{"compound": "FeIn(BO3)2", "space_group": "R-3", "system": "at 300 K", "method": "r2SCAN+U", "κph [W/(m·K)]": 14, "κL (isotopically pure) [W/(m·K)]": 14, "κ_lat (grain size 100 nm) [W/(m·K)]": 8.1, "lattice contribution to the thermal diffusivity [mm²/s]": 5.3, "ρc_v [MJ/(m³ K)]": 2.68, "specific-heat-weighted anharmonic phonon linewidth in percent of frequency": 1.1}
{"compound": "I4̄2m Cu₂CdGeTe₄(001)/F4̄3m BP(100) interface", "method": "r2SCAN+rVV10 with HSE06 band edges", "valence band offset ΔEv (positive if lower in BP) [eV]": 0.525, "conduction band offset ΔEc (positive if lower in BP) [eV]": -0.900}
{"compound": "Pm3̄m YbHg(110) on a Fm3̄m Cu(100) substrate, fit 4", "method": "r2SCAN+rVV10", "W_sep [J/m²]": 2.45, "shortest film–substrate distance [Å]": 2.65, "ΔΦ (YbHg relative to Cu) [eV]": -1.21}
{"compound": "Fe-Ni compound FeNi₄", "space_group": "I4/m", "method": "LDA", "mean atomic volume [Å³/atom]": 10.2}
{"compound": "Ag₄Si₂TeSSe₄", "space_group": "Cm", "system": "1 + 1 superlattice", "method": "r2SCAN", "formation enthalpy [eV/atom]": -0.30}
{"compound": "Sc₆P₂Te₃Se", "space_group": "C2/m", "method": "r2SCAN", "Sc 3d partial density of states at the Fermi level per eV per Sc atom": 0.69, "P 3p partial density of states at the Fermi level per eV per P atom": 0.044, "Te 5s partial density of states at the Fermi level per eV per Te atom": 0.005, "Te 5p partial density of states at the Fermi level per eV per Te atom": 0.067, "Se 4p partial density of states at the Fermi level per eV per Se atom": 0.029}
{"compound": "MnMgBi₂S₄Br₂", "space_group": "C2/m", "method": "r2SCAN", "energy above the convex hull [meV atom⁻¹]": 0.0, "atomisation energy per atom [eV/atom]": 3.36, "crystal density [g/cc]": 5.45, "energy of formation including the spin-orbit interaction [eV/atom]": -0.905}
{"compound": "tungsten molybdenum oxide (W₃MoO₁₂)", "space_group": "Pmm2", "system": "at 4 GPa", "method": "r2SCAN", "computed Eg (direct) [eV]": 0.694}
{"compound": "Pt-Zn compound Pt₂Zn", "space_group": "P2/m", "method": "r2SCAN", "bulk modulus B [GPa]": 222}
{"compound": "melt-quenched amorphous Sc₂O₃", "system": "Ti dopant on a Sc site, mean over sites", "method": "HSE06", "remark": "this method missed its lab check; a learned potential made the glass; only 1 of 6 sites gave a value", "vertical level position in the gap measured from EV, charge change 0 to -1 [eV]": 5.59, "vertical transition level (0 → -1), depth below the conduction band minimum [eV]": 0.00}
{"compound": "NbO/InAlAs₂(110) interface", "method": "r2SCAN", "areal energy density of the interface [J/m²]": -0.28}
{"compound": "Sc-Ir-Al compound Sc₂IrAl₃", "space_group": "P6₃/mmc", "method": "r2SCAN", "atomization energy per atom with SOC [eV/atom]": 5.07}
{"compound": "C₁₂H₁₆S₂", "space_group": "Pc", "method": "r2SCAN+rVV10 shifted to the HSE06 gap", "589 nm refractive index along an indicatrix axis inclined at 30° to a": 1.64, "refractive index for 589 nm light polarised parallel to the b-axis": 1.83, "refractive index n for 589 nm light polarised at 35° to the c axis": 1.93}
{"compound": "Li₂ZnFeP₂O₈", "space_group": "P2₁/m", "method": "r2SCAN+U", "formation enthalpy [eV/atom]": -2.38}
{"compound": "cesium zinc antimonide (Cs₄ZnSb₂)", "space_group": "R3̄m", "method": "PBEsol", "formation enthalpy [eV/atom]": -0.44}
{"compound": "SrPd6Bi4", "space_group": "P-6m2", "method": "r2SCAN", "mean Bader charge on strontium atoms [e]": 1.39, "mean Bader charge on palladium atoms [e]": -0.36, "mean Bader charge on bismuth atoms [e]": 0.20}